First-principles data

## La₂Rh₂AuSi₃ in Amm2
r²SCAN results
bulk modulus: 126 GPa

## Li₂InAlSSe₃ in P1
PET-OMAD-S (machine-learned potential) results
bulk modulus: 37 GPa